Simulation summary

Calculations on NaO5TaV [C2/c] with r2SCAN+U yield an electron effective mass mn* (density of states) of 1.6 m_0, a conduction-band effective DOS at 300 K of 4.9e+19 cm⁻³, an energy difference from the first conduction band to the next with the same spin of 0.70 eV, a mh* of 17 m_0, a valence band DOS mass of 16 m_0 and an effective valence band density of states (300 K) of 1.6e+21 cm⁻³.
Calculations on C10H14O4Pd [P2_1/c] with r2SCAN+rVV10 yield an electron effective mass mn* (density of states) of 17 m_0, a conduction-band effective DOS at 300 K of 1.7e+21 cm⁻³, a gap to the next-higher conduction band of 0.00 eV, a mh* of 2.8 m_0, a valence band DOS mass of 10 m_0 and an effective valence band density of states (300 K) of 8.2e+20 cm⁻³.
With r2SCAN+rVV10, we obtain for GeI2 [P6_3mc] an electron effective mass mn* (density of states) of 0.44 m_0, a conduction-band effective DOS at 300 K of 7.4e+18 cm⁻³, a gap to the next-higher conduction band of 0.03 eV, a mh* of 1.6 m_0, a valence band DOS mass of 3.5 m_0 and an effective valence band density of states (300 K) of 1.7e+20 cm⁻³.
With r2SCAN meta-GGA, we obtain for BaGe7O24Tm6 [P2_1/m] an electron effective mass mn* (density of states) of 0.44 m_0, a conduction-band effective DOS at 300 K of 7.4e+18 cm⁻³, a gap to the next-higher conduction band of 0.05 eV, a mh* of 12 m_0, a valence band DOS mass of 9.1 m_0 and an effective valence band density of states (300 K) of 6.9e+20 cm⁻³.
With r2SCAN+rVV10, we obtain for C12H8ClFN4O7 [P-1] an electron effective mass mn* (density of states) of 8.1 m_0, a conduction-band effective DOS at 300 K of 5.7e+20 cm⁻³, a gap to the next-higher conduction band of 0.05 eV, a mh* of 8.4 m_0, a valence band DOS mass of 7.8 m_0 and an effective valence band density of states (300 K) of 5.5e+20 cm⁻³.
With r2SCAN+rVV10, we obtain for CeMgI6 [P-31m] an electron effective mass mn* (density of states) of 32 m_0, a conduction-band effective DOS at 300 K of 4.5e+21 cm⁻³, a gap to the next-higher conduction band of 0.11 eV, a mh* of 1.3 m_0, a valence band DOS mass of 1.9 m_0 and an effective valence band density of states (300 K) of 6.7e+19 cm⁻³.
With r2SCAN+rVV10, we obtain for AgBr8H2Pu [P-1] an electron effective mass mn* (density of states) of 3.1 m_0, a conduction-band effective DOS at 300 K of 1.3e+20 cm⁻³, an energy difference from the first conduction band to the next with the same spin of 0.46 eV, an absolute energy difference between the majority- and minority-spin conduction band edges of 1.77 eV, a mh* of 1.8 m_0 and a valence band DOS mass of 3.0 m_0.
With r2SCAN meta-GGA, we obtain for B2Cu2O6Sr [I4/mcm] an electron effective mass mn* (density of states) of 3.2 m_0, a conduction-band effective DOS at 300 K of 1.4e+20 cm⁻³, an energy difference from the first conduction band to the next with the same spin of 0.37 eV, a mh* of 4.9 m_0, a valence band DOS mass of 11 m_0 and an effective valence band density of states (300 K) of 9.4e+20 cm⁻³.
With r2SCAN meta-GGA, we obtain for AgBiOTe [P4/nmm] an electron effective mass mn* (density of states) of 0.38 m_0, a conduction-band effective DOS at 300 K of 5.9e+18 cm⁻³, a gap to the next-higher conduction band of 0.17 eV, a mh* of 0.43 m_0, a valence band DOS mass of 1.9 m_0 and an effective valence band density of states (300 K) of 6.6e+19 cm⁻³.
Calculations on C17H9ClN2O2 [P-1] with r2SCAN+rVV10 yield an electron effective mass mn* (density of states) of 9.1 m_0, a conduction-band effective DOS at 300 K of 6.9e+20 cm⁻³, a gap to the next-higher conduction band of 0.12 eV, a mh* of 8.6 m_0, a valence band DOS mass of 9.1 m_0 and an effective valence band density of states (300 K) of 6.9e+20 cm⁻³.
Calculations on Cl5Hg7InS6 [P-1] with r2SCAN+rVV10 yield an electron effective mass mn* (density of states) of 0.35 m_0, a conduction-band effective DOS at 300 K of 5.2e+18 cm⁻³, a gap to the next-higher conduction band of 0.81 eV, a mh* of 3.1 m_0, a valence band DOS mass of 3.9 m_0 and an effective valence band density of states (300 K) of 1.9e+20 cm⁻³.
With r2SCAN meta-GGA, we obtain for BaK2O7Ta2 [I4/mmm] an electron effective mass mn* (density of states) of 1.2 m_0, a conduction-band effective DOS at 300 K of 3.2e+19 cm⁻³, a gap to the next-higher conduction band of 0.07 eV, a mh* of 3.7 m_0, a valence band DOS mass of 5.5 m_0 and an effective valence band density of states (300 K) of 3.2e+20 cm⁻³.
Calculations on FO4PmS [Pnma] with r2SCAN meta-GGA yield an electron effective mass mn* (density of states) of 2.3 m_0, a conduction-band effective DOS at 300 K of 8.5e+19 cm⁻³, a gap to the next-higher conduction band of 0.00 eV, a mh* of 14 m_0, a valence band DOS mass of 14 m_0 and an effective valence band density of states (300 K) of 1.3e+21 cm⁻³.
Calculations on FIrS [P3m1] with r2SCAN+rVV10 yield an electron effective mass mn* (density of states) of 7.0 m_0, a conduction-band effective DOS at 300 K of 4.6e+20 cm⁻³, a gap to the next-higher conduction band of 1.10 eV, a mh* of 1.0 m_0, a valence band DOS mass of 1.3 m_0 and an effective valence band density of states (300 K) of 3.8e+19 cm⁻³.